DFT (r2SCAN) predicts that tetragonal BaMo2O7 [P4/mmm, no. 123] has a ΔHf of -2.2 eV atom⁻¹. DFT (r2SCAN) predicts that tetragonal Mg4S2SeTe [P-4m2, no. 115] has a ΔHf of -1.4 eV atom⁻¹. DFT (r2SCAN) gives Ti4NiCu [P4/mmm] a ΔHf of -0.2 eV atom⁻¹. hybrid DFT (HSE06) gives cubic Ra2CdSeO6 [Fm-3m, no. 225] a ΔHf of -1.6 eV atom⁻¹. DFT (r2SCAN) gives Y2HfZrP4 [P2/m] a ΔHf of -1.7 eV atom⁻¹. DFT (r2SCAN) gives Cu7Au6 [R-3m] a ΔHf of 0.0 eV atom⁻¹. r²SCAN+U predicts that monoclinic Ba2LaMoO6 [C2/m, no. 12] has a ΔHf of -3.0 eV atom⁻¹. r²SCAN+rVV10 predicts that orthorhombic GaSF [Pmn2_1, no. 31] has a ΔHf of -1.6 eV atom⁻¹. DFT (r2SCAN) gives monoclinic Y4ScS7 [Cm, no. 8] a ΔHf of -2.4 eV atom⁻¹. DFT-LDA gives Co2Cu7Sn3 [Imm2] (remark: doubtful: it includes the strain energy of another functional's geometry) a ΔHf of 0.1 eV atom⁻¹. r²SCAN+rVV10 gives MgHg4Se5 [I-4m2] a ΔHf of -0.5 eV atom⁻¹. DFT (r2SCAN) gives orthorhombic Cs2KCr3H12 [Pmna, no. 53] a ΔHf of -0.1 eV atom⁻¹.